* orthorhombic silver indium telluride (AgInTe2) (Pmc21): r²SCAN+rVV10 ρ_calc 5.94 g/cm³, E_hull (compound itself excluded from the hull) 9 meV/atom, energy of cohesion 3.02 eV atom⁻¹; vs experiment: AgInTe2 (I-42d): cohesive energy 2.68 eV per atom (heat of atomization); AgInTe2 (chalcopyrite, I-42d): density 6.12 g/cm³ (X-ray)
* tetragonal NaCaPdH4 (I4mm): r²SCAN V/N 11.4 A^3/atom
* Nb3TcCo2 (Fmm2): isotropic Eliashberg theory in PBEsol superconducting critical temperature Tc from the isotropic Eliashberg equations 5.6 K
* orthorhombic Li2WO4·H2O (Pna21): r²SCAN+rVV10 V/N 12.4 A^3/atom